Calculated properties

Pt4Sn6Bi3Sb3 (R3) | r²SCAN | unit cell volume (hexagonal axes): 1299 Å³ | number of formula units Z: 3